Calculated properties

compound & theory & remark & result \\
\hline
Al$_{0.9375}$Ga$_{0.0625}$As$_{0.75}$P$_{0.25}$/Al$_{0.875}$Ga$_{0.125}$As$_{0.875}$P$_{0.125}$ heterostructure on a (001) GaAs substrate & HSE06 + spin-orbit coupling & - & CBM of Al$_{0.875}$Ga$_{0.125}$As$_{0.875}$P$_{0.125}$ relative to Al$_{0.9375}$Ga$_{0.0625}$As$_{0.75}$P$_{0.25}$ 0.102 eV; VBM of Al$_{0.9375}$Ga$_{0.0625}$As$_{0.75}$P$_{0.25}$ relative to Al$_{0.875}$Ga$_{0.125}$As$_{0.875}$P$_{0.125}$ -0.075 eV; computed band gap of Al$_{0.9375}$Ga$_{0.0625}$As$_{0.75}$P$_{0.25}$ 1.936 eV; computed band gap of Al$_{0.875}$Ga$_{0.125}$As$_{0.875}$P$_{0.125}$ 1.964 eV \\
InAs/In$_{0.125}$Ga$_{0.875}$P$_{0.125}$Sb$_{0.875}$ heterostructure on a (001) GaSb substrate & HSE06 + spin-orbit coupling & - & CBM of In$_{0.125}$Ga$_{0.875}$P$_{0.125}$Sb$_{0.875}$ relative to InAs 0.746 eV; VBM of InAs relative to In$_{0.125}$Ga$_{0.875}$P$_{0.125}$Sb$_{0.875}$ -0.544 eV; computed band gap of InAs 0.263 eV; computed band gap of In$_{0.125}$Ga$_{0.875}$P$_{0.125}$Sb$_{0.875}$ 0.464 eV \\
Cd$_{0.875}$Zn$_{0.125}$Se/Zn$_{0.75}$Cd$_{0.25}$Se$_{0.5}$Te$_{0.5}$ heterostructure on a (001) Zn$_{0.25}$Cd$_{0.75}$Se substrate & HSE06 + spin-orbit coupling & - & CBM of Zn0.75Cd0.25Se0.5Te0.5 relative to Cd0.875Zn0.125Se 0.715 eV; VBM of Cd0.875Zn0.125Se relative to Zn0.75Cd0.25Se0.5Te0.5 -0.472 eV; computed band gap of Cd0.875Zn0.125Se 1.44 eV; computed band gap of Zn$_{0.75}$Cd$_{0.25}$Se$_{0.5}$Te$_{0.5}$ 1.68 eV \\
ZnSe/Zn$_{0.4375}$Mg$_{0.5625}$S$_{0.6875}$Te$_{0.3125}$ heterostructure on a (110) Zn$_{0.4375}$Mg$_{0.5625}$S$_{0.6875}$Te$_{0.3125}$ substrate & HSE06 + spin-orbit coupling & - & CBM of Zn$_{0.4375}$Mg$_{0.5625}$S$_{0.6875}$Te$_{0.3125}$ relative to ZnSe 0.434 eV; VBM of ZnSe relative to Zn$_{0.4375}$Mg$_{0.5625}$S$_{0.6875}$Te$_{0.3125}$ -0.0392 eV; computed band gap of ZnSe 2.09 eV; computed band gap of Zn$_{0.4375}$Mg$_{0.5625}$S$_{0.6875}$Te$_{0.3125}$ 2.48 eV \\
In$_{0.3125}$Al$_{0.6875}$As$_{0.375}$Sb$_{0.625}$/Al$_{0.125}$In$_{0.875}$As heterostructure on a (001) GaSb substrate & HSE06 + spin-orbit coupling & - & CBM of Al0.125In0.875As relative to In0.3125Al0.6875As0.375Sb0.625 -1.018 eV; VBM of In0.3125Al0.6875As0.375Sb0.625 relative to Al0.125In0.875As 0.174 eV; computed band gap of In$_{0.3125}$Al$_{0.6875}$As$_{0.375}$Sb$_{0.625}$ 1.292 eV; computed band gap of Al0.125In0.875As 0.448 eV \\
Ge$_{0.8125}$Si$_{0.1875}$/Sn$_{0.09375}$Si$_{0.90625}$ heterostructure on a (001) Si$_{0.25}$Ge$_{0.75}$ substrate & HSE06 + spin-orbit coupling & - & CBM of Sn0.09375Si0.90625 relative to Ge0.8125Si0.1875 -0.576 eV; computed band gap of Ge0.8125Si0.1875 0.932 eV \\
Ga$_{0.25}$Al$_{0.75}$N/Ga$_{0.125}$Al$_{0.875}$N heterostructure on a (10$\bar{1}$0) AlN substrate & HSE06 + spin-orbit coupling & - & CBM of Ga0.125Al0.875N relative to Ga0.25Al0.75N 0.188 eV; computed band gap of Ga0.25Al0.75N 4.989 eV; computed band gap of Ga0.125Al0.875N 5.297 eV \\
AlAs0.6875P0.3125/In0.3125Ga0.6875As on GaAs(001) & HSE06 + spin-orbit coupling & - & CBM of In$_{0.3125}$Ga$_{0.6875}$As relative to AlAs$_{0.6875}$P$_{0.3125}$ -0.259 eV; VBM of AlAs$_{0.6875}$P$_{0.3125}$ relative to In$_{0.3125}$Ga$_{0.6875}$As -0.792 eV; computed band gap of AlAs$_{0.6875}$P$_{0.3125}$ 1.930 eV; computed band gap of In$_{0.3125}$Ga$_{0.6875}$As 0.878 eV \\
β-Al$_{1.25}$In$_{0.5}$Ga$_{0.25}$O$_{3}$/β-Ga$_{1.5}$Al$_{0.5}$O$_{3}$ heterostructure on a ($\bar{2}$01) β-Al$_{1.25}$In$_{0.5}$Ga$_{0.25}$O$_{3}$ substrate & a dielectric-dependent hybrid + spin-orbit coupling & - & CBM of β-Ga1.5Al0.5O3 relative to β-Al1.25In0.5Ga0.25O3 -0.347 eV; computed band gap of β-Al$_{1.25}$In$_{0.5}$Ga$_{0.25}$O$_{3}$ 5.589 eV; computed band gap of β-Ga1.5Al0.5O3 5.281 eV \\
ZnSe/AlP heterostructure on a (110) GaAs$_{0.33}$P$_{0.67}$ substrate & HSE06 + spin-orbit coupling & this method failed a lab check: barrier for electrons & CBM of AlP relative to ZnSe -0.282 eV \\
β-Al0.75Ga1.25O3/β-AlGaO3 on β-Al0.75Ga1.25O3(010) & a dielectric-dependent hybrid + spin-orbit coupling & - & CBM of β-AlGaO$_{3}$ relative to β-Al$_{0.75}$Ga$_{1.25}$O$_{3}$ 0.334 eV; computed band gap of β-Al$_{0.75}$Ga$_{1.25}$O$_{3}$ 5.973 eV; computed band gap of β-AlGaO$_{3}$ 6.336 eV \\
ZnSe/Hg$_{0.0625}$Zn$_{0.9375}$S$_{0.6875}$Te$_{0.3125}$ heterostructure on a (001) GaAs substrate & HSE06 + spin-orbit coupling & - & CBM of Hg$_{0.0625}$Zn$_{0.9375}$S$_{0.6875}$Te$_{0.3125}$ relative to ZnSe -0.028 eV; VBM of ZnSe relative to Hg$_{0.0625}$Zn$_{0.9375}$S$_{0.6875}$Te$_{0.3125}$ -0.371 eV; computed band gap of ZnSe 2.318 eV; computed band gap of Hg$_{0.0625}$Zn$_{0.9375}$S$_{0.6875}$Te$_{0.3125}$ 1.919 eV \\
YScO$_{3}$/LaSc$_{0.75}$Al$_{0.25}$O$_{3}$ heterostructure on a (001) PbTiO$_{3}$ substrate & a dielectric-dependent hybrid + spin-orbit coupling & this method failed a lab check: barrier for electrons & CBM of LaSc0.75Al0.25O3 relative to YScO3 -0.377 eV \\
La0.5Bi0.5Lu0.5Y0.5O3/BaZrO3 on BaZrO3(001) & a dielectric-dependent hybrid + spin-orbit coupling & this method failed a lab check: barrier for electrons & CBM of BaZrO$_{3}$ relative to La$_{0.5}$Bi$_{0.5}$Lu$_{0.5}$Y$_{0.5}$O$_{3}$ 0.207 eV \\
AlP0.3125As0.6875/Al0.5625In0.4375P heterostructure on a (001) AlP0.3125As0.6875 substrate & HSE06 + spin-orbit coupling & - & CBM of Al0.5625In0.4375P relative to AlP0.3125As0.6875 0.091 eV; VBM of AlP0.3125As0.6875 relative to Al0.5625In0.4375P 0.096 eV; computed band gap of AlP0.3125As0.6875 2.008 eV; computed band gap of Al0.5625In0.4375P 2.196 eV \\
Al$_{0.875}$In$_{0.125}$P/GaP$_{0.9375}$As$_{0.0625}$ heterostructure on a (001) Al$_{0.5}$Ga$_{0.5}$P substrate & HSE06 + spin-orbit coupling & - & CBM of GaP0.9375As0.0625 relative to Al0.875In0.125P 0.536 eV; VBM of Al0.875In0.125P relative to GaP0.9375As0.0625 -0.472 eV; computed band gap of Al0.875In0.125P 2.117 eV; computed band gap of GaP0.9375As0.0625 2.181 eV \\
Ge/Ge$_{0.28125}$Si$_{0.71875}$ heterostructure on a (001) Si$_{0.15625}$Ge$_{0.84375}$ substrate & HSE06 + spin-orbit coupling & - & CBM of Ge0.28125Si0.71875 relative to Ge -0.521 eV; VBM of Ge relative to Ge0.28125Si0.71875 0.470 eV; computed band gap of Ge 0.710 eV; computed band gap of Ge0.28125Si0.71875 0.659 eV \\
BaTiO$_{3}$/Ag$_{0.5}$K$_{0.5}$NbO$_{3}$ heterostructure on a (001) SrTiO$_{3}$ substrate & a dielectric-dependent hybrid + spin-orbit coupling & this method failed a lab check: barrier for electrons & CBM of Ag0.5K0.5NbO3 relative to BaTiO3 -0.503 eV \\
KTaO$_{3}$/LaScO$_{3}$ heterostructure on a (001) SrHfO$_{3}$ substrate & a dielectric-dependent hybrid + spin-orbit coupling & this method failed a lab check: barrier for electrons & CBM of LaScO$_{3}$ relative to KTaO$_{3}$ 2.437 eV \\
In$_{0.375}$Al$_{0.625}$As$_{0.4375}$Sb$_{0.5625}$/In$_{0.0625}$Al$_{0.9375}$As$_{0.125}$Sb$_{0.875}$ heterostructure on a (001) GaSb substrate & HSE06 + spin-orbit coupling & - & CBM of In$_{0.0625}$Al$_{0.9375}$As$_{0.125}$Sb$_{0.875}$ relative to In$_{0.375}$Al$_{0.625}$As$_{0.4375}$Sb$_{0.5625}$ 0.330 eV; VBM of In$_{0.375}$Al$_{0.625}$As$_{0.4375}$Sb$_{0.5625}$ relative to In$_{0.0625}$Al$_{0.9375}$As$_{0.125}$Sb$_{0.875}$ -0.056 eV; computed band gap of In$_{0.375}$Al$_{0.625}$As$_{0.4375}$Sb$_{0.5625}$ 1.206 eV; computed band gap of In$_{0.0625}$Al$_{0.9375}$As$_{0.125}$Sb$_{0.875}$ 1.481 eV \\
Mg$_{0.125}$Zn$_{0.875}$S/Cd$_{0.6875}$Zn$_{0.3125}$S heterostructure on a (001) Zn$_{0.5625}$Mg$_{0.4375}$S substrate & HSE06 + spin-orbit coupling & - & CBM of Cd0.6875Zn0.3125S relative to Mg0.125Zn0.875S -0.893 eV; VBM of Mg0.125Zn0.875S relative to Cd0.6875Zn0.3125S -0.150 eV; computed band gap of Mg0.125Zn0.875S 3.351 eV; computed band gap of Cd0.6875Zn0.3125S 2.308 eV \\
In0.25Ga0.75As0.1875P0.8125/Ga0.625In0.375P heterostructure on a (001) Ga0.625In0.375P substrate & HSE06 + spin-orbit coupling & - & CBM of Ga0.625In0.375P relative to In0.25Ga0.75As0.1875P0.8125 0.000 eV; VBM of In0.25Ga0.75As0.1875P0.8125 relative to Ga0.625In0.375P 0.120 eV; computed band gap of In$_{0.25}$Ga$_{0.75}$As$_{0.1875}$P$_{0.8125}$ 1.938 eV; computed band gap of Ga0.625In0.375P 2.057 eV \\
In$_{0.125}$Al$_{0.4375}$Ga$_{0.4375}$N/GaN heterostructure on a (0001) GaN substrate & HSE06 + spin-orbit coupling & - & CBM of GaN relative to In$_{0.125}$Al$_{0.4375}$Ga$_{0.4375}$N -0.111 eV; computed band gap of In$_{0.125}$Al$_{0.4375}$Ga$_{0.4375}$N 3.548 eV; computed band gap of GaN 3.223 eV \\
AgTaO$_{3}$/PbGeO$_{3}$ heterostructure on a (001) PbGeO$_{3}$ substrate & a dielectric-dependent hybrid + spin-orbit coupling & this method failed a lab check: barrier for electrons & CBM of PbGeO$_{3}$ relative to AgTaO$_{3}$ -2.21 eV \\
AlP$_{0.3125}$As$_{0.6875}$/AlP$_{0.0625}$As$_{0.9375}$ heterostructure on a (001) GaAs substrate & HSE06 + spin-orbit coupling & - & CBM of AlP0.0625As0.9375 relative to AlP0.3125As0.6875 0.138 eV; VBM of AlP0.3125As0.6875 relative to AlP0.0625As0.9375 -0.081 eV; computed band gap of AlP0.3125As0.6875 1.930 eV; computed band gap of AlP0.0625As0.9375 1.987 eV \\
LaAl0.75Sc0.25O3/Ba0.5Sr0.5GeO3 on SrTiO3(001) & a dielectric-dependent hybrid + spin-orbit coupling & this method failed a lab check: barrier for electrons & CBM of Ba$_{0.5}$Sr$_{0.5}$GeO$_{3}$ relative to LaAl$_{0.75}$Sc$_{0.25}$O$_{3}$ -4.668 eV \\
Ga0.4375Al0.5625P/AlP0.875As0.125 heterostructure on a (001) Ga0.4375Al0.5625P substrate & HSE06 + spin-orbit coupling & - & CBM of AlP0.875As0.125 relative to Ga0.4375Al0.5625P -0.271 eV; VBM of Ga0.4375Al0.5625P relative to AlP0.875As0.125 0.139 eV; computed band gap of Ga0.4375Al0.5625P 2.24 eV; computed band gap of AlP0.875As0.125 2.10 eV \\
Ga0.625In0.375As/In0.875Ga0.125As0.0625P0.9375 heterostructure on a (001) Ga0.625In0.375As substrate & HSE06 + spin-orbit coupling & - & CBM of In0.875Ga0.125As0.0625P0.9375 relative to Ga0.625In0.375As 0.242 eV; VBM of Ga0.625In0.375As relative to In0.875Ga0.125As0.0625P0.9375 0.384 eV; computed band gap of Ga0.625In0.375As 0.743 eV; computed band gap of In$_{0.875}$Ga$_{0.125}$As$_{0.0625}$P$_{0.9375}$ 1.37 eV \\
SrHfO$_{3}$/YLuO$_{3}$ heterostructure on a (001) Sr$_{0.5}$Pb$_{0.5}$Zr$_{0.75}$Ge$_{0.25}$O$_{3}$ substrate & a dielectric-dependent hybrid + spin-orbit coupling & this method failed a lab check: barrier for electrons & CBM of YLuO$_{3}$ relative to SrHfO$_{3}$ 0.899 eV \\
Sn$_{0.125}$Si$_{0.875}$/Ge$_{0.875}$Si$_{0.125}$ heterostructure on a (001) Si$_{0.0625}$Ge$_{0.9375}$ substrate & HSE06 + spin-orbit coupling & - & CBM of Ge0.875Si0.125 relative to Sn0.125Si0.875 0.493 eV; VBM of Sn0.125Si0.875 relative to Ge0.875Si0.125 -0.327 eV; computed band gap of Sn0.125Si0.875 0.667 eV; computed band gap of Ge0.875Si0.125 0.834 eV \\
Ga$_{0.75}$In$_{0.25}$As/In$_{0.0625}$Al$_{0.8125}$Ga$_{0.125}$As heterostructure on a (001) InP substrate & HSE06 + spin-orbit coupling & - & CBM of In0.0625Al0.8125Ga0.125As relative to Ga0.75In0.25As 0.649 eV; VBM of Ga0.75In0.25As relative to In0.0625Al0.8125Ga0.125As 0.391 eV; computed band gap of Ga0.75In0.25As 0.609 eV; computed band gap of In$_{0.0625}$Al$_{0.8125}$Ga$_{0.125}$As 1.65 eV \\
Ge/Si$_{0.59375}$Ge$_{0.34375}$Sn$_{0.0625}$ heterostructure on a (110) Si substrate & HSE06 + spin-orbit coupling & - & CBM of Si$_{0.59375}$Ge$_{0.34375}$Sn$_{0.0625}$ relative to Ge -0.199 eV; VBM of Ge relative to Si$_{0.59375}$Ge$_{0.34375}$Sn$_{0.0625}$ 0.503 eV; computed band gap of Ge 0.173 eV; computed band gap of Si$_{0.59375}$Ge$_{0.34375}$Sn$_{0.0625}$ 0.477 eV \\